First-principles data

formula & space group & case & method & ion-clamped dielectric constant (E_g increased to the HSE06 value) & ε_static (E_g widened to the HSE06 value) \\
\hline
AlCdCuS₃ & C222₁ & carriers: electrons & PBEsol, with the gap widened to HSE06's & 5.6 & 8.3 \\